Computed values

## InAlN2 (I-42d)
DFT-r2SCAN results
stiffness matrix element C11: 248 GPa
stiffness matrix element C12: 139 GPa
stiffness matrix element C13: 141 GPa
stiffness matrix element C33: 228 GPa
stiffness matrix element C44: 133 GPa
stiffness matrix element C66: 125 GPa

## C₁₄H₁₂N₂O₆Zn (C2/c, No. 15)
r2SCAN+rVV10 results
stiffness matrix element C46: -7.6 GPa

## V12PdSi3 (Pmmm)
DFT-r2SCAN results
stiffness matrix element C44: 92.3 GPa
stiffness matrix element C55: 98.8 GPa
stiffness matrix element C66: 87.3 GPa

## Y₂TiMoO₈ (I4̄, No. 82)
DFT-r2SCAN results
remark: elastically unstable
stiffness matrix element C16: -43.7 GPa

## IrPt₂Ga₈ (C2/m, No. 12)
DFT-r2SCAN results
stiffness matrix element C11: 182 GPa
stiffness matrix element C12: 88.7 GPa
stiffness matrix element C13: 84.6 GPa
stiffness matrix element C22: 114 GPa
stiffness matrix element C23: 105 GPa
stiffness matrix element C33: 216 GPa

## Ba₃Ir₄Ga₄ (I4̄3m, No. 217)
DFT-r2SCAN results
stiffness matrix element C11: 144 GPa
stiffness matrix element C12: 72.7 GPa
stiffness matrix element C44: 34.1 GPa

## MgSnAsP (I212121)
r2SCAN+rVV10 and r2SCAN results
stiffness matrix element C44: 37.7 GPa
stiffness matrix element C55: 37.9 GPa
stiffness matrix element C66: 34.5 GPa

## C₂₄H₂₈N₂O₆ (P1̄, No. 2)
r2SCAN+rVV10 results
stiffness matrix element C45: 0.4 GPa
stiffness matrix element C46: -2.9 GPa
stiffness matrix element C56: 0.1 GPa